Computed values

According to DFT-r2SCAN, RhInSb in F-43m has a Bader volume averaged over Rh sites of 20.4 Å3, a Bader volume averaged over In sites of 18.9 Å3 and a Bader volume averaged over Sb sites of 24.7 Å3. At the DFT-r2SCAN level, barium iodate in C2/c shows a static dielectric constant ε_0 of 9.8. At the DFT-r2SCAN level, a (0 0 1)-oriented surface of orthorhombic gadolinium aluminate (top layer 2 O, then O, from the bulk band edges) shows a VBM depth below vacuum of 6.75 eV. According to DFT-r2SCAN, Nb2FeRuSb2 in Pm has a bulk modulus B_0 of 179 GPa. According to DFT-HSE06, AgCu7 in Fm-3m has an electronic density of states near the Fermi level (within about 0.2 eV) of 0.232 states/eV per atom. According to r²SCAN+rVV10, a rhombohedral MoS2 (0001)/cubic LaAlO3 (110) junction has a work of separation of 0.423 J m-2, a minimum interfacial distance of 2.84 angstrom and an interface dipole barrier of 0.157 eV. According to DFT-r2SCAN, Pd2Au4Bi3 in C2/m has a calculated band gap with SOC of 0.00 eV. According to DFT-r2SCAN, RbZnScF6 in Imma has an energy above hull (E_hull) of 31 meV/atom, a cohesive energy per atom of 4.72 eV/atom and a theoretical density of 3.45 g cm⁻³. According to DFT-PBEsol, LiCdP in P63mc has an electron effective mass of 0.05 mₑ. According to DFT-r2SCAN, ZrPd5Pt6 in Immm has an atomic volume of 15.5 A^3/atom. According to r²SCAN+rVV10, KCu2InCl6 in R-3 has an abs(C_Q) for Cu of 55.1 MHz, a highest ν_NQR(Cu) of 27.5 MHz, an EFG tensor eigenvalue V_zz for In of 0.116 ×10²¹ V/m², a η_Q(In) of 0.00, an abs(C_Q) for In of 2.16 MHz and a highest ν_NQR(In) of 0.360 MHz. According to r²SCAN+rVV10, In4GeSb2Te in I-42m has an abs(C_Q) for Ge of 4.91 MHz, a highest ν_NQR(Ge) of 0.819 MHz, an EFG tensor eigenvalue V_zz for Sb of 1.38 ×10²¹ V/m², a η_Q(Sb) of 0.00, an abs(C_Q) for Sb of 18.1 MHz and a highest ν_NQR(Sb) of 5.42 MHz. At the DFT-r2SCAN level, Sr3FeN3 in Cmcm (at 300 K) shows a lattice contribution to the thermal conductivity along a within one grain of size 100 nm of 2.3 W m-1 K-1, a lattice contribution to the thermal conductivity along b within one grain of size 100 nm of 2.4 W m-1 K-1 and a c-axis κ_ph within one 100 nm crystallite of 3.2 W m-1 K-1. At the r²SCAN+U level, NaCoMnCl6 in C2/c shows an energy above hull (E_hull) of 12 meV/atom and a theoretical density of 2.78 g cm⁻³. At the DFT-r2SCAN level, Th2Zn17-type Sm2Fe15Al2 in R-3m (remark: 4f moments left out) shows a log-log slope of magnetic moment versus volume of 0.68 and a bulk modulus of elasticity of 120 GPa. At the r²SCAN+rVV10 level, C16H21ClNRu in P-1 shows an effective mass m_n* for electrons 9° away from [01−1] of 32 mₑ. At the r²SCAN + SOC level, Ca2Bi2O2S3 in C2/m shows a spin-splitting energy ΔE (VB) of 0.00 meV, an α (VB spin splitting) of 0.00 eV Å, a CB spin splitting of 0.00 meV and a spin-splitting coefficient α_CB of 0.00 eV Å. At the DFT-r2SCAN level, the random-alloy phase of (Ba0.75Ca0.25)2CuO3 in Immm shows a heat of formation of -2.20 eV/atom. According to r²SCAN+rVV10, a cubic BeSe (110)/monoclinic InGa3N4 (010) [wurtzite (11-20)] junction has a work of separation of 0.97 J m-2, a minimum interfacial distance of 1.58 angstrom and an interface dipole barrier of 0.48 eV. At the r²SCAN+rVV10 with HSE06 band edges level, a Fe-for-Bi substitution in Bi2TeS2 in R3m (3a site at x = 0, y = 0, z = 0, growth conditions giving the lowest defect formation energy) shows a formation energy at the VBM for charge state +3 of 0.42 eV, a formation energy at the VBM for charge state +2 of 0.62 eV, a formation energy at the VBM for charge state +1 of 0.85 eV, a formation energy at the VBM for charge state 0 of 1.11 eV and a formation energy at the VBM for charge state -1 of 1.99 eV. According to DFT-r2SCAN, Ba4PtO6 in R-3c (absolute temperature 300 K) has a κ_L,a of 2.6 W m-1 K-1, a κ_lat (b axis) of 2.6 W m-1 K-1 and a LTC along the c-axis of 3.1 W m-1 K-1. According to DD-RSH-CAM with spin-orbit coupling, MgZnS2 in Pna21 has a calculated band gap of 4.93 eV. According to DFT-r2SCAN, amorphous Fe50B26Co24 (remark: a learned potential made the glass) has a harmonic vibrational heat capacity per unit mass at 500 K of 0.518 kJ/(kg K) and a harmonic vibrational heat capacity per unit mass at 600 K of 0.529 kJ/(kg K). At the r²SCAN + SOC level, Bi3In5S12 in C2/m shows a Seebeck coefficient along the most conductive principal axis at 900 K without doping of -662 uV/K, a thermopower S at 900 K (undoped, direction of second-highest electrical conductivity) of -40 uV/K and a Seebeck coefficient α without doping (third most conductive axis, T = 900 K) of -378 uV/K. At the GAM level, Cd2Zn3Te5 in I-4m2 shows an atomic volume of 34.3 A^3/atom. According to DFT-r2SCAN, clinohedrite (CaZnSiO4·H2O) has an elastic stiffness constant C11 of 150 GPa, an elastic stiffness constant C12 of 61.6 GPa, an elastic stiffness constant C13 of 66.6 GPa, an elastic stiffness constant C22 of 132 GPa, an elastic stiffness constant C23 of 76.3 GPa and an elastic stiffness constant C33 of 191 GPa. At the r²SCAN+rVV10 level, P-4m2 InGaAs2(001) [zincblende (100)] on P43212 ZnP2(001) shows a work of separation of 0.581 J m-2, a minimum interfacial distance of 2.46 angstrom and an interface dipole barrier of -0.133 eV. At the r²SCAN+rVV10 level, Fd-3m TiW(100) [bcc (100)] on Fd-3m Ge(100) shows a minimum interfacial distance of 2.44 angstrom and an interface dipole barrier of -0.65 eV. According to r²SCAN+rVV10, melt-quenched amorphous Si0.77Al0.23O1.191N0.463 (remark: a learned potential made the glass) has a density (d) of 2.698 g cm⁻³, an E of 127.075 GPa, a mean cation coordination number of 4.040, an average nearest-neighbor bond length of 1.701 angstrom and a formation energy per atom (E_form) of -2.388 eV/atom. According to HSE06 + SOC, holes in Sr2(CN2)Cl2 in C2/m has a 600 K Seebeck coefficient when doped to 1e+18 carriers per cubic centimeter of 825 uV/K, a 600 K Seebeck coefficient when doped to 1e+19 carriers per cubic centimeter of 627 uV/K, a 600 K Seebeck coefficient when doped to 1e+20 carriers per cubic centimeter of 429 uV/K and a 600 K Seebeck coefficient when doped to 1e+21 carriers per cubic centimeter of 235 uV/K. According to DFT-r2SCAN, HfNbMo in Imma has a heat of formation of -0.09 eV/atom. According to r²SCAN+rVV10, K2SnO2 in P-1 has a total magnetic moment per atom of 0.00 μ_B/atom.